Computed values

Within DFT-r2SCAN, Fe2W2O9 (space group Cmmm, #65) is found to have a unit cell volume of 325.5 Å³ and a number of atoms in the cell of 26.